r2SCAN + spin-orbit coupling gives Fe$_{14}$CoSi (Cmmm, No. 65) a spin contribution to the magnetization of 2.40 T.
DFT (r2SCAN) predicts that Ba$_3$CoN$_3$ (P6$_3$/m, No. 176) has a V$_{zz}$(Ba) of 13.9 ×10²¹ V/m², an EFG asymmetry (Ba) of 0.15, a Ba quadrupolar coupling constant C$_Q$ (absolute value) of 79.2 MHz, a highest NQR transition frequency for Ba of 39.8 MHz, a V$_{zz}$(Co) of 7.00 ×10²¹ V/m² and an EFG asymmetry (Co) of 0.00.
DFT (r2SCAN) gives MgV$_2$Pt$_9$ (P4/mmm, No. 123) a V-3d N(E$_F$) per eV per V atom of 0.84 and a Pt-5d N(E$_F$) per eV per Pt atom of 0.70.
hybrid DFT (HSE06) predicts that NaTl$_3$W$_2$O$_8$ (P$\bar{3}$m1, No. 164) has a calculated minimum direct band gap of 4.83 eV, a calculated E$_{gap}$ with SO coupling of 4.26 eV and a calculated lowest direct energy gap with spin–orbit effects of 4.63 eV.
DFT (r2SCAN) predicts that MnCoB (Pmma, No. 51) has a bulk modulus B$_0$ of 237 GPa.
hybrid DFT (HSE06) gives Li$_2$CeCoF$_8$ (Cmmm, No. 65) a calculated E$_g$ of 1.7 eV.
hybrid DFT (HSE06) predicts that MgTiN2 (R-3m) has a calculated E$_g$ of 1.3 eV.
WC gives Ni$_2$AuGa (P4/mmm, No. 123) (-2.4% biaxial strain in the (001) plane) a calculated E$_g$ of 0.0 eV.
DFT (r2SCAN) predicts that crystalline NbZrN2 on amorphous HfSiO4 with 7 O/nm² between them (remark: a learned potential made the glass; this method failed its lab check) has an effective work function of 5.107 eV.
DFT (r2SCAN) predicts that BiThTe (P4/nmm, No. 129) has a calculated density of 9.97 g/cm^3, a signed distance to the hull of all other phases (positive above) of -28 meV/atom, a cohesive energy of 4.57 eV atom⁻¹ and a density of states at the Fermi energy of 0.42 per eV per atom.
DFT (r2SCAN) gives Sc$_5$O$_5$N (C2/m, No. 12) (remark: metallic, and in good metals electrons carry most of the heat) a Wiedemann–Franz electronic thermal conductivity at 300 K of 38 W m⁻¹ K⁻¹, a Pugh's ratio B/G of 1.54, a speed of longitudinal sound waves of 9.00 km s⁻¹, a transverse wave speed c$_T$ of 5.31 km s⁻¹, a Debye velocity of 5.88 km s⁻¹, a θ$_D$ of 773 K and a minimum lattice thermal conductivity of 2.1 W m⁻¹ K⁻¹.
DFT (r2SCAN) gives Mn$_2$Ni$_3$Ir$_3$ (Pmmm, No. 47) a shortest Mn–Ir distance of 2.57 Å, a shortest Mn–Ni distance of 2.57 Å, a shortest Ni–Ir distance of 2.57 Å and a Ni–Ni nearest-neighbor distance of 2.57 Å.
r2SCAN+rVV10 predicts that RbMgZnBr$_5$ (C2/c, No. 15) has an average Rb Bader charge of 0.85 e, an average Mg Bader charge of 1.72 e, an average Zn Bader charge of 1.04 e and an average Br Bader charge of -0.72 e.
r2SCAN+U gives Na$_2$NiInO$_4$ (P2/m, No. 10) a density of electronic states at ε$_F$ of 0.12 per eV per atom.
DFT (r2SCAN) predicts that BiPdSbO$_6$ (P312, No. 149) (at 300 K) has a κ$_L$ along a in a single 100 nm grain of 5.5 W m⁻¹ K⁻¹, a single-grain lattice thermal conductivity κ$_l$ (b axis, 100 nm grain) of 5.5 W m⁻¹ K⁻¹ and a grain-interior phonon thermal conductivity parallel to c at 100 nm grain size of 4.2 W m⁻¹ K⁻¹.
r2SCAN+U shifted to the HSE06 gap predicts that CuTi$_3$V$_2$(PO$_4$)$_6$ (P1, No. 1) has a n(0) of 1.90, an ε$_∞$ of 3.62, an index of refraction at 589 nm of 2.07, a double refraction at long wavelengths of 0.174, an optical anisotropy Δn (589 nm) of 0.403 and a direct optical absorption onset E$_{onset}$ at 1 μm⁻¹ of 1.65 eV.
DFT-PBEsol predicts that Sr$_2$CaPd$_3$Si$_6$ (C2/m, No. 12) has a lowest zone-center optical phonon frequency (negative if imaginary) of 68.59 cm⁻¹.
DFT (r2SCAN) gives Rb3Ca2Cl2F5 (I4/mmm) an electron density-of-states effective mass of 0.48 m0, a 300 K effective density of conduction-band states N$_C$ of 8.4e+18 per cm³, a ΔE to next CB of 0.94 eV, an effective mass (holes) of 3.2 m0, a m*$_{DOS}$,h of 8.0 m0 and a 300 K effective density of valence-band states N$_V$ of 5.7e+20 per cm³.
PBE0 gives a complex of a zinc-on-tin substitution and an aluminum-on-tin substitution (Zn$_\text{Sn}$–Al$_\text{Sn}$) in cassiterite (SnO$_2$) (remark: the host may rearrange around Al_Sn–Zn_Sn(-1)) a complex binding energy (> 0 is attractive) for Al$_\text{Sn}^{1-}$ + Zn$_\text{Sn}^{0}$ ⇌ (Al$_\text{Sn}$-Zn$_\text{Sn}$)$^{1-}$ of 0.94 eV.
optB88-vdW predicts that MgZnGe$_2$As$_4$ (Pc, No. 7) has an electron effective mass m* of 0.04 m0.
hybrid DFT (HSE06) predicts that BaGa$_2$Te$_4$ (I422, No. 97) has a net spin moment of 0.0 Bohr magnetons per atom.
an optimally tuned hybrid with spin-orbit coupling predicts that GaNbF6 (R-3) has a calculated E$_g$ of 6.5 eV.
DFT (r2SCAN) predicts that Al$_5$O$_3$N$_3$ (Pmm2, No. 25) has a modulus of elasticity in shear of 71 GPa and an elastic modulus of 180 GPa.
hybrid DFT (HSE06) gives AgNO$_3$ phase II a calculated minimum direct band gap of 3.78 eV and a calculated E$_{gap}$ with SO coupling of 3.76 eV.